DFT results

## monoclinic zinc phosphorus trisulfide (space group C2/m)
hybrid DFT (HSE06) results
volume of the unit cell: 451.8 Å³
number of atoms in the cell: 20

## C16H14N4S2 (space group Pc)
r²SCAN+rVV10 results
unit cell volume (72 atoms): 726.5 Å³

## tetragonal LiN$_2$V (space group I-42d)
r²SCAN+rVV10 results
unit cell volume: 177.9 Å³
number of formula units Z: 4
volume per atom: 11.12 Å³

## LaPtGe2 (space group Cmcm)
DFT (r2SCAN) results
unit cell volume: 338.5 Å³
number of formula units Z: 4

## rhombohedral CaF$_4$Sr (space group R-3m)
DFT (r2SCAN) results
unit cell volume (hexagonal axes): 532.4 Å³
number of formula units Z: 6

## colquiriite-type LiCaVF6 (space group P-31c)
DFT (r2SCAN) results
volume of the conventional unit cell: 222.7 Å³
number of formula units Z: 2
volume per atom: 12.37 Å³

## γ-molybdenum monocarbide (space group P-6m2)
DFT (r2SCAN) results
conventional cell volume (2 atoms): 20.65 Å³

## orthorhombic MoTa$_7$ (space group Cmmm)
DFT (PBEsol) results
conventional cell volume: 278.1 Å³
number of formula units Z: 2